DFT results

Compound	Symmetry	Functional	Magnetization M [μB per atom]
LaBN$_2$	No. 167	r2SCANh	0.00
Y$_2$Ag$_2$Cd	No. 139	DFT-PBE	0.00
Sc$_2$Sb	No. 139	r2SCAN+rVV10	0.43
MnW$_2$Cl$_8$	No. 10	r2SCAN+U+rVV10	0.00
Na$_3$H(CN$_2$)	No. 194	DFT-HSE06	0.00
BiCuCl4	I41/a	DFT-r2SCAN	0.00
Ta3Ge	I-4	r2SCAN+rVV10	0.00
Ag$_2$PtBr$_6$	No. 148	r2SCAN+rVV10	0.00